Calculated properties

At the r2SCAN + SOC level, Pt12NiCo3 [P4/mmm] shows a magnetic hardness parameter κ of 1.47, an upper bound on (BH)_max of 61 kJ/m³ and a magnetic polarization J (spin only) of 0.55 T.